compound; space group; method; calculated band gap [eV]
WTlNaCl6; P-31c, #163; DFT-HSE06; 1.4